Simulation summary

| Formula | Space group | Functional | Result |
|---|---|---|---|
| rhombohedral In$_{2}$GaAlP$_{4}$ | R3m | GFN1-xTB (tight binding) | volume of the unit cell (hexagonal axes) 575.6 Å³; number of atoms in the cell 24; volume per atom 23.98 Å³ |
| rhombohedral CuZnO$_{2}$ | R3m | MACE-MPA-0 (machine-learned potential) | unit-cell volume (hexagonal axes, Z = 6) 289.8 Å³; volume per atom 12.07 Å³ |
| orthorhombic perovskite LaGaO$_{3}$ | - | DFT-HSE06 | conventional cell volume (Z = 4) 236.0 Å³ |
| trigonal BaCa$_{2}$Bi$_{2}$ | P$\bar{3}$m1 | PBEsol+D3(BJ) | conventional cell volume (5 atoms) 186.7 Å³ |
| monoclinic GaBAl$_{2}$As$_{2}$Sb$_{2}$ | Cm | PET-MAD-S 1.6+D3(BJ) (machine-learned potential) | unit-cell volume 364.3 Å³; number of atoms in the cell 16; volume per atom 22.77 Å³ |
| rock-salt LiBr | Fm$\bar{3}$m | rVV10 | unit-cell volume (8 atoms) 165.0 Å³; volume per atom 20.63 Å³ |
| monoclinic Sn$_{4}$Te$_{4}$SeS | P2/m | DFT (LDA) | conventional cell volume 275.3 Å³; number of formula units Z 1 |
| hcp Sc | - | MACE-MPA-0 (machine-learned potential) | unit-cell volume (2 atoms) 48.63 Å³ |
| trigonal InSnBi | P3m1 | MACE-MPA-0 (machine-learned potential) | unit cell volume (Z = 1) 94.58 Å³ |
| rhombohedral SrHgAsI | R$\bar{3}$m | vdW-DF3-opt1 | unit cell volume (hexagonal axes) 772.0 Å³; number of atoms in the cell 24; volume per atom 32.17 Å³ |
| tetragonal Hf$_{3}$Cu$_{2}$Zn | P4/mmm | DFT-HSE06 | unit cell volume (Z = 1) 104.6 Å³; volume per atom 17.43 Å³ |
| tetragonal ZnY$_{2}$SnN$_{4}$ | I$\bar{4}$2m | MS0 | unit cell volume (Z = 2) 254.3 Å³; volume per atom 15.89 Å³ |
| α-AgGaO$_{2}$ | R$\bar{3}$m | TPSSh | volume of the conventional unit cell (hexagonal axes, Z = 3) 144.8 Å³; volume per atom 12.06 Å³ |
| monoclinic Sc$_{4}$Se$_{3}$Te$_{3}$ | P2/m | DFT (LDA) | conventional cell volume 253.6 Å³; number of atoms in the cell 10; volume per atom 25.36 Å³ |
| orthorhombic ScHf$_{3}$Zr$_{2}$CuTe$_{2}$ | Pnma | r2SCAN+rVV10 | volume of the unit cell (Z = 4) 758.5 Å³ |
| triclinic CoAg$_{2}$Sb$_{8}$ | P$\bar{1}$ | DFT-PBEsol | cell volume V 264.8 Å³; number of atoms in the cell 11; volume per atom 24.07 Å³ |